Calculated properties

## Cu2TiO5 [P-1]
DFT-r2SCAN results
net magnetic moment: 0.00 μB/formula unit

## Mn2CoZn [P4mm]
DFT-PBEsol results
remark: doubtful
magnetic moment: 1.41 μB/formula unit

## CuMn(OH)2F2 [Cc]
DFT-r2SCAN results
magnetic moment: 0.00 μB per formula unit

## Ca7MnRu16O48 [P-31m]
DFT-r2SCAN results
remark: the magnetic order is undecided
net moment per formula unit: 5.00 μB

## Ti2Cl3I2Br [Pm]
optB88-vdW results
net magnetic moment: 0.00 μB per formula unit

## Ni2Al [Cmmm]
DFT-r2SCAN results
net magnetic moment: 0.00 μB per formula unit

## LiNi6I12Br [R-3]
r²SCAN+rVV10 results
net magnetic moment: 0.00 μB per formula unit

## ScAl2N3 [Pmn2_1]
DFT-r2SCAN results
net moment per formula unit: 0.00 μB

## Mn3AlB4 [Pmmm]
DFT (LDA) results
remark: other calculations of this phase find no net moment
total magnetic moment per formula unit: 1.77 μB

## Co4Si [I4/m]
DFT-PBEsol results
magnetic moment: 4.13 μB per formula unit

## Cu3V2O8 [P-1]
DFT-PBEsol results
remark: doubtful: it relaxed to a cell whose proportions differ from the given one's by over 8%; other calculations of this phase find no net moment
total magnetic moment: 1.03 μB/formula unit

## MgSc5O8 [R-3m]
DFT-r2SCAN results
net magnetic moment: 0.00 μB per formula unit

## Ca23CuHf4O32 [Cm]
r²SCAN0 results
remark: the magnetic order is undecided
magnetic moment per formula unit: 1.00 μB

## Si2O(BO3)2 [R-3]
DFT-r2SCAN results
total magnetic moment: 0.00 μB per formula unit

## KLiPuBr6 [P-31c]
r²SCAN+U results
total spin moment: 4.00 μB/formula unit

## PbScF7 [P-1]
DFT-r2SCAN results
magnetic moment: 0.00 μB/formula unit

## CaCeCuS4 [P2_1/m]
DFT-r2SCAN results
total magnetic moment: 0.00 μB/formula unit

## YIrC [Pmmm]
r²SCAN+rVV10 results
total magnetic moment per formula unit: 0.00 μB

## Sc(AsF6)F2 [P-1]
DFT-r2SCAN results
net moment per formula unit: 0.00 μB

## SrPbV2O6 [Amm2]
PBE+U results
magnetic moment per formula unit: 0.00 μB

## BaCd2Zn2 [I4/mmm]
DFT-r2SCAN results
magnetic moment: 0.00 μB per formula unit

## GdSnN [P4/nmm]
MS-PBEl results
remark: another spin order may be lower
magnetic moment per formula unit: 6.60 μB

## HgSe [P6_422]
DFT-PBE results
magnetic moment: 0.00 μB/formula unit

## LiSrP [P-6m2]
DFT-HSE06 results
magnetic moment: 0.00 μB per formula unit

## SrLaVO4 [I4mm]
BLYP results
remark: other calculations of this phase find no net moment
net magnetic moment per f.u.: 1.97 μ_B

## BaMgIr2Si [P4/nmm]
DFT-PBE results
magnetic moment: 0.00 μB/formula unit

## Nb5N2 [P-1]
DFT-r2SCAN results
net magnetic moment: 0.00 μB per formula unit

## CrFe5Al4 [P4/mmm]
TASK results
remark: doubtful; other calculations of this phase find no net moment
net moment per formula unit: 9.80 μB

## Mg4CeNdSi4 [I4/mmm]
DFT-HSE06 results
remark: another spin order may be lower
magnetic moment: 4.05 μB/formula unit

## CrPSe4 [P-1]
r²SCAN+rVV10 results
total magnetic moment: 0.00 μB/formula unit

## LiMnCl3 [R-3]
DFT (LDA) results
remark: other calculations of this phase find no net moment
magnetic moment per formula unit: 5.0 μB

## HfTaB4 [P6/mmm]
DFT-r2SCAN results
total spin moment per formula unit: 0.00 μB